At the DFT (PBEsol) level, Ge$_{3}$Se$_{4}$O$_{2}$ (No. 1) (-2.4% (010) biaxial strain) shows a total (electronic + ionic) dielectric constant of 14.0.

At the r2SCAN meta-GGA level, ScZrNi (No. 62) shows a N(E$_{F}$) of 0.71 per eV per atom.

According to HSEsol, LaIrZn (P-6m2) (+0.8% uniaxial strain along [1-100]) has a calculated bandgap of 0.00 eV.

According to AM05, UNiP$_{2}$ (No. 129) has a calculated bandgap of 0.00 eV.

At the r2SCAN+rVV10 level, the monoclinic SrBi$_{2}$O$_{4}$(100)/monoclinic Cu$_{2}$SnS$_{3}$(010) interface shows a work of interfacial separation of 0.491 J/m^2, a minimum interfacial distance of 2.02 Å and an interface dipole barrier of -1.36 eV.

According to r2SCAN meta-GGA, the (110) surface of cubic HoCu4In (F-43m) (terminated by 2 Cu, with HoCu2In beneath and, on the other side, HoCu2In-terminated, with 2 Cu beneath) has an avg. surface energy γ$_{s}$ of 1.65 J/m^2 and an average tensile surface stress (τ$_{11}$ + τ$_{22}$)/2 of 1.2 N/m.

At the r2SCAN meta-GGA level, YBO2Te (Cmc21) shows a Fröhlich coupling constant α for electrons of 2.66, an electron-polaron binding energy E$_{b}$ of 107 meV, a polaron mass for electrons of 2.1 m_e, a Fröhlich coupling constant α for holes of 2.02, a binding energy of the hole polaron of 85 meV and a polaron-renormalized hole effective mass of 1.1 m_e.

According to r2SCAN meta-GGA, Ti2Pd (Cmcm) has a shortest Ti–Pd distance of 2.79 Å.

According to r2SCAN + SOC, p-type transport in Hg$_{2}$ZnS$_{3}$ (No. 36) (remark: The undoped crystal's own electrons and holes change the coefficient by 10 μV/K or more up to 10¹⁸ per cm³ at 600 K and up to 10¹⁹ at 900 K, and the second set's often at heavier doping and lower temperature too. Those values, of which some even have their sign reversed, hang on the gap, and on giving electrons and holes the same relaxation time. r2SCAN usually makes a gap too narrow. HSE06 gives these bands a gap of 1.25 eV) has a maximum PF/τ at room temperature with a Seebeck coefficient of at least 100 μV/K in magnitude of 7.7 ×10¹⁰ W/(m K² s).

According to r2SCAN meta-GGA, Co$_{7}$Pt$_{6}$ (No. 166) has a density of states at the Fermi energy including spin-orbit interaction of 0.75 per eV per atom and a cohesive energy with SOC of 4.95 eV atom⁻¹.

At the HSE06 hybrid DFT level, a random solid solution of MgTe$_{1-x}$O$_{x}$ (x = 0.021) (No. 186) shows a calculated bandgap of 2.73 eV.

At the r2SCAN meta-GGA level, La$_{4}$CuAl$_{3}$O$_{12}$ (No. 229) shows a calculated bandgap of 1.45 eV.

According to r2SCAN+rVV10, the 3C-Ag(110)/orthorhombic PrScO$_{3}$(001) interface (remark: this method failed a lab check: work of separation) has a work of interfacial separation of 0.995 J/m^2.

According to r2SCAN meta-GGA, V$_{8}$W (No. 139) has a W-site V$_{zz}$ of -3.27 ×10²¹ V/m² and an asymmetry parameter of the electric field gradient at W of 0.63.

According to derived from HSE06, and from the study of self-trapping (r2SCAN, with the carrier's self-interaction removed), with any spin-orbit correction, InAlCl4 (I41/a) has a calculated bandgap with any SOC correction, minus the depth of the hole polaron level of 2.42 eV.

According to r2SCAN meta-GGA, Ag2ZrSe3 (P1) has a m$_{e}$* (7° from [1$\bar{1}$0]) of 0.42 m_e, a m$_{e}$* (25° from [01$\bar{1}$]) of 0.84 m_e and a m$_{e}$* (7° from [111]) of 4.3 m_e.